At the TASK level, the (010) surface of ScInN2 (Pmc21) (18.3 Å film) shows a valence band maximum below the vacuum level of 5.11 eV. At the r²SCAN+rVV10 level, the (0 0 1) surface plane of CaLi2S4Sn (I-42m) shows a valence band maximum below the vacuum level of 5.89 eV. According to HSE06, the (10-11) surface plane of LiNbO2 (P6_3/mmc) (half a layer of Li termination above Nb, from the bulk band edges) has a valence band maximum below the vacuum level of 3.73 eV. At the HSE06 level, the (1 0 0) surface plane of In2Na3O12P3 (C2/c) (O termination above O and Na3P, from the bulk band edges) shows a valence band maximum below the vacuum level of 8.41 eV. At the PBEsol level, a 2D slab of InTe (cell parameters taken from InSe) shows a valence band maximum below the vacuum level of 4.81 eV. According to r2SCAN, the (1 1 0) surface plane of O5Sb2 (C2/c) (O termination above SbO, from the bulk band edges) has a valence band maximum below the vacuum level of 7.38 eV. At the r²SCAN+U+rVV10 level, the (1 0 1) surface plane of C14H28CoN2O12 (P-1) (H2N (out of H5NO2) termination above 2 C (out of C2O), 2 C (out of C2H), 2 H (out of 3 H) and C, from the bulk band edges) shows a valence band maximum below the vacuum level of 5.83 eV. At the rev-vdW-DF2 level, a sheet of Hf2ZrTiSe8 (P2) (2 layers) shows a valence band maximum below the vacuum level of 5.54 eV. According to HSE06+D3, a sheet of Pt2SSe3 (Pm) (2 layers) (remark: doubtful) has a valence band maximum below the vacuum level of 5.82 eV. According to r2SCAN, the (2 1 1) surface plane of Cu3Sb4Tb3 (I-43d) (Sb termination above Tb, from the bulk band edges) (remark: 4f levels left out) has a valence band maximum below the vacuum level of 4.20 eV. At the r2SCAN level, the (01-12) surface plane of BaMg2O3 (P-3m1) shows a valence band maximum below the vacuum level of 3.43 eV. According to HSE06, the (0 0 1) surface plane of Ga2MoO6V (C2/c) (3 O termination above Ga, from the bulk band edges) has a valence band maximum below the vacuum level of 5.20 eV. According to r²SCAN+rVV10, the (0001) surface plane of Ca2Ga2S3Se2 (P-3m1) has a valence band maximum below the vacuum level of 5.88 eV. At the r²SCAN+rVV10 level, the (1 1 0) surface plane of ordered GeTe0.25Se0.75 (Pmn2_1) (half a layer of Te termination above Ge, from the bulk band edges) shows a valence band maximum below the vacuum level of 4.72 eV. According to r2SCAN, the (103) surface of Sr2Cu2CoO2S2 (I4/mmm) (ending in Sr over Cu, from the bulk band edges) has a valence band maximum below the vacuum level of 3.01 eV. At the HSE06 level, the (1 0 1) surface plane of BaS2Zn (Pnma) (Zn termination above Ba, from the bulk band edges) shows a valence band maximum below the vacuum level of 5.27 eV.